When HgMg6Te7 (space group R3m, no. 160) is calculated with PET-OMAD-S (machine-learned potential), the cell volume V (hexagonal axes) is 1408 Å³ and the number of atoms in the cell is 42.